Computed values

At the r²SCAN level, Mn1 Pd3 [Fm-3m] shows a colour CIELAB (L*) of 82, a colour CIELAB (a*) of 1, a colour CIELAB (b*) of 1 and a colour CIELAB (C*) of 1. According to r²SCAN, Ca2Ni2In [Cmmm] has a colour CIELAB (L*) of 80, a colour CIELAB (a*) of 2, a colour CIELAB (b*) of 0.00 and a colour CIELAB (C*) of 2.